Simulation summary

| compound | symmetry | functional | result |
|---|---|---|---|
| monoclinic Ca2FeTaO6 | P2_1/m | r²SCAN+U | sizes of spin moments (with spin-orbit coupling, Fe) 3.97 μB |
| monoclinic LiTl2U2S6 | C2/m | r²SCAN+rVV10 | sizes of spin moments (with spin-orbit coupling, U) 1.42 μB |
| La6CoSn2S14 | P3 | r²SCAN | sizes of spin moments (with spin-orbit coupling, Co) 2.51 μB; net spin moment (with spin-orbit coupling) 3.00 μB per formula unit |
| RaCoF4 | P21 | r²SCAN+U | sizes of spin moments (with spin-orbit coupling, Co) 2.60 μB |
| orthorhombic Sb3PoO9 | Cmcm | r²SCAN | sizes of spin moments (with spin-orbit coupling, Po) 0.16 μB |
| tetragonal SrMnSn | P4/nmm | r²SCAN | sizes of spin moments (with spin-orbit coupling, Mn) 4.23 μB |
| monoclinic MnPaTeS2 | P2_1/m | r²SCAN | sizes of spin moments (with spin-orbit coupling, Mn) 4.19 μB; sizes of spin moments (with spin-orbit coupling, Pa) 0.70 μB |
| tetragonal FePdPtAu | P4mm | r²SCAN | sizes of spin moments (with spin-orbit coupling, Fe) 3.41 μB; sizes of spin moments (with spin-orbit coupling, Pd) 0.28 μB; sizes of spin moments (with spin-orbit coupling, Pt) 0.35 μB; net spin moment (with spin-orbit coupling) 3.95 μB per formula unit |